{"formula": "monoclinic SrMnSi2O6", "sg": "C2/c, no. 15", "case": "at 600 kelvin", "xc": "r2SCAN+U", "cubic anharmonicity of the forces at classical thermal amplitudes as a percentage of the harmonic term": 20, "100 × τ_4ph⁻¹/τ_total⁻¹ for heat-carrying modes": 15, "percentage of κ_lat carried by phonon coherences": 26}
{"formula": "xenotime-type lutetium orthoarsenate", "case": "at 600 kelvin", "xc": "DFT-r2SCAN", "cubic anharmonicity of the forces at classical thermal amplitudes as a percentage of the harmonic term": 20, "100 × τ_4ph⁻¹/τ_total⁻¹ for heat-carrying modes": 9, "percentage of κ_lat carried by phonon coherences": 8}
{"formula": "monoclinic Ni3VO4(AsO4)", "sg": "C2/m, no. 12", "case": "at 300 kelvin", "xc": "r2SCAN+U", "cubic anharmonicity of the forces at classical thermal amplitudes as a percentage of the harmonic term": 15, "100 × τ_4ph⁻¹/τ_total⁻¹ for heat-carrying modes": 3, "percentage of κ_lat carried by phonon coherences": 3}
{"formula": "monoclinic YInBr6", "sg": "C2, no. 5", "case": "at 300 kelvin", "xc": "r2SCAN+rVV10", "cubic anharmonicity of the forces at classical thermal amplitudes as a percentage of the harmonic term": 21, "100 × τ_4ph⁻¹/τ_total⁻¹ for heat-carrying modes": 16, "percentage of κ_lat carried by phonon coherences": 11}